compound, symmetry, system, experiment, method, remark, result
HfMoGe, "Pnma, #62", +1% biaxial strain in the (010) plane, -, HSE06, -, electronic density of states near the Fermi level (within about 0.4 eV) 0.340 states/eV per atom; strain-induced change in total energy 2.935 meV atom⁻¹; mean in-plane stress (negative in compression) 2.769 GPa
Sr3CaRe2N6, "P-3m1, #164", -, -, r2SCAN, -, "per-atom electron population of the occupied Re(5d) states 4.7; rhenium 5d band centre (filled states only, valence band top at zero) -3.52 eV; per-atom electron population of the occupied N(2p) states 4.3; nitrogen 2p band centre (filled states only, valence band top at zero) -2.64 eV"
TmCu2Ge2, I4/mmm, -, -, r2SCAN, -, R(450 nm) 48 %; R(550 nm) 48 %; R(633 nm) 51 %; R(650 nm) 53 %
Ca3Ni3(AsO4)4, P21/c, -, -, r2SCAN+U, -, formation energy per atom -1.97 eV atom⁻¹
molybdenum ditelluride (MoTe2), "P-6m2, #187", -, -, r2SCAN+SOC, "The undoped crystal's own electrons and holes change the coefficient by 10 μV/K or more up to 10¹⁹ per cm³ at 900 K, and the second set's often at heavier doping and lower temperature too. Those values hang on the gap, and on giving electrons and holes the same relaxation time. r2SCAN usually makes a gap too narrow. HSE06 gives these bands a gap of 1.25 eV", intrinsic a-axis thermopower at 600 K -112 μV/K; intrinsic a-axis thermopower at 900 K -88 μV/K; Seebeck coefficient S_c of the undoped material at 600 K -805 μV/K; Seebeck coefficient S_c of the undoped material at 900 K -593 μV/K
HfPtCu, "Cmcm, #63", -, -, r2SCAN, -, "CIE L* 73; CIELAB a* (+ red, − green) 4; CIELAB b* 8; C* (CIELAB color) 9"
Ni6AlGe, P4/mmm, -, -, r2SCAN, "metallic, and in good metals electrons carry most of the heat", ratio of bulk to shear moduli (K/G) 2.02; P-wave velocity V_P 6.39 km/s; v_t 3.49 km/s; average acoustic velocity 3.89 km/s; θ_D 521 K; minimal lattice thermal conductivity (k_min) 1.5 W m⁻¹ K⁻¹
Cs3Cu2F7, I4/mmm, -, -, r2SCAN+U, -, E above hull 46 meV atom⁻¹; crystal density 5.28 g/cm^3
Ba2Ni4Ga3Ge, "P-4m2, #115", -, -, r2SCAN, -, Fermi-level density of states 0.65 per eV per atom
bismuth zinc titanate (Bi2ZnTiO6), "Cm, #8", -, -, r2SCAN+rVV10 shifted to the HSE06 gap, -, "refractive index (589 nm, 31° from c) 2.25; refractive index at 589 nm for light polarized at 32° to a 2.28; refractive index at 589 nm for light polarized along b 2.30"
V6PtGe, "Pm-3, #200", -, -, r2SCAN, -, "CIE L* 85; CIELAB a* (+ red, − green) 1; CIELAB b* 4; C* (CIELAB color) 4"
tungsten diarsenide (WAs2), "C2/m, #12", -1% biaxial strain in the (001) plane, -, optB86b-vdW, -, electronic density of states near the Fermi level (within about 0.2 eV) 0.360 states/eV per atom
ZrRh5Si, "P4/mmm, #123", -, -, r2SCAN, -, wavelength of the reflectance dip 560 nm; reflectivity at the dip wavelength 49 %
orthorhombic HfGeTe4(010)/cubic RbCaF3(110), -, -, -, r2SCAN+rVV10, -, separation work 0.209 J m-2; smallest cross-interface atomic separation 2.73 Å; interface dipole potential step ΔV -0.0706 eV
Hf2Zr2NbS10, P3m1, at 1 GPa, -, r2SCAN+D3(BJ), -, V/N 21.2 Å3/atom
tetragonal pentamolybdenum trisilicide, -, at 4 GPa, "Mo5Si3 (I4/mcm) at ambient pressure: band gap 0 eV (metallic, no gap)", vdW-DF-C09, -, computed band-gap energy 0.00 eV